When Zn2SSe (space group P3m1) is calculated with DFT-PBE, the unit cell volume is 87.54 Å³, the number of formula units Z is 1 and the volume per atom is 21.88 Å³. We ran DFT-PBEsol on PtIrGeSi (space group P2_1/m) and found that its unit cell volume (8 atoms) is 121.5 Å³ and its volume per atom is 15.18 Å³. When Nb2WGe2 (space group P4/mbm) is calculated with r²SCAN+SOC, the unit cell volume is 161.7 Å³, the number of formula units Z is 2 and the volume per atom is 16.17 Å³. When SrFe2O6 (space group P-31m) is calculated with SevenNet-l3i5 (machine-learned potential) (remark: not the ground state), the unit cell volume is 117.2 Å³, the number of atoms in the cell is 9 and the volume per atom is 13.02 Å³. We ran SevenNet-l3i5 (machine-learned potential) on Pd4Pt2GeSi2 (space group Amm2) and found that its unit cell volume (18 atoms) is 270.6 Å³. We ran DFT-r2SCAN on CrIn24Si23O72 (space group C2) and found that its unit cell volume (Z = 2) is 3216 Å³. When Zn2Ni3Y (space group P6/mmm) is calculated with SevenNet-l3i5 (machine-learned potential), the unit cell volume (6 atoms) is 88.95 Å³. When BiPdGd (space group F-43m) is calculated with AM05, the unit cell volume is 296.5 Å³ and the number of formula units Z is 4. We ran DFT-r2SCAN on HfNiPb (space group F-43m) and found that its unit cell volume (12 atoms) is 233.1 Å³ and its volume per atom is 19.42 Å³. We ran r²SCAN+D3(BJ) on TiZr3Te8 (space group R-3m) and found that its unit cell volume (hexagonal axes, 36 atoms) is 1116 Å³. When CdAgNaS2 (space group P3m1) is calculated with AM05, the unit cell volume is 108.0 Å³, the number of formula units Z is 1 and the volume per atom is 21.61 Å³. We ran r²SCAN+U on Fe3O2F4 (space group Pm) and found that its unit cell volume (18 atoms) is 205.2 Å³. When LaTiCu2Ga (space group I-4m2) is calculated with DFT-PBEsol, the unit cell volume is 180.0 Å³ and the number of atoms in the cell is 10. We ran PET-MAD-S 1.6 (machine-learned potential) on MgSrK2P2 (space group P-4m2) and found that its unit cell volume is 181.7 Å³ and its number of atoms in the cell is 6. We ran r²SCAN+U on UMnBa2O6 (space group I4/m) and found that its unit cell volume is 305.2 Å³, its number of formula units Z is 2 and its volume per atom is 15.26 Å³. When MgAgF4 (space group Cc) is calculated with DFT-r2SCAN, the unit cell volume is 302.2 Å³ and the number of atoms in the cell is 24.